First-principles data

According to r2SCAN, AuBa₆Ge₂Hf₂O₁₈Sc (I4/mmm) has a bulk modulus of 167 GPa.

At the r2SCAN+rVV10 level, an orthorhombic Cu₃Sn(021)/monoclinic NbAs₂(201̄) stack, lattice match 2 shows a work per unit area to separate the interface into two free surfaces of 1.63 J/m2, a shortest film–substrate distance of 2.38 Å and a Φ(Cu₃Sn) − Φ(NbAs₂) of -0.536 eV.

At the HSE06 with spin–orbit coupling level, AsBaLi (P6̄m2) shows an intrinsic Seebeck coefficient along the a axis at 900 K of -120 μV K⁻¹ and a Seebeck coefficient Sc of the undoped material at 900 K of -70 μV K⁻¹.

At the vdW-DF-cx level, MoSe₆V₂ (P6₃/mmc) (remark: the magnetic order is undecided) shows a magnetization M of 0.19 μB/atom.

According to r2SCAN, Pd₆Sc₅Ti (Immm) has a density of states at the Fermi level of 0.76 per eV per atom.

According to r2SCAN, PSSc₄Se₂ (P2/m) (remark: metallic, and in good metals electrons carry most of the heat) has a B/G ratio of 1.57, a speed of longitudinal sound waves of 6.35 km/s, a S-wave velocity VS of 3.72 km/s, an average acoustic velocity of 4.13 km/s, a Debye characteristic temperature of 458 K and a minimum lattice thermal conductivity of 1.1 W/m·K.

According to r2SCAN, YAgSe2 (P212121) (at 300 K) has a κL ∥ a (within one 100 nm grain) of 0.70 W/m·K, an intragranular κ_lat along the b axis (grain size 100 nm) of 0.64 W/m·K and a single-grain lattice thermal conductivity κl (c axis, 100 nm grain) of 0.78 W/m·K.

According to SevenNet-l3i5 (machine-learned potential), AlBa₃O₆Sc (Cmcm) has a ΔHf of -2.90 eV per atom.